Calculations on Ba₂Cu₂SbP (space group P6̄m2) with r2SCAN+rVV10 yield a Fermi-level DOS projected onto Ba 5d orbitals (per eV per Ba atom) of 0.27, a Fermi-level DOS projected onto Cu 3d orbitals (per eV per Cu atom) of 0.039, a Fermi-level DOS projected onto Sb 5s orbitals (per eV per Sb atom) of 0.002, a Fermi-level DOS projected onto Sb 5p orbitals (per eV per Sb atom) of 0.21 and a Fermi-level DOS projected onto P 3p orbitals (per eV per P atom) of 0.029.
With PBEsol, we obtain for BeZnS₂ (space group Pmn2₁) a static dielectric constant of 8.3.
Calculations on Ca₃AtO₆ (space group R3̄) with r2SCAN yield an E above hull of 0.0 meV per atom, a density ρ of 4.66 g/cc and a DFT+SOC formation energy of -2.117 eV/atom.
With r2SCAN, we obtain for CuInGeTe₃Se (space group P1) a m_e* of 0.32 m_e.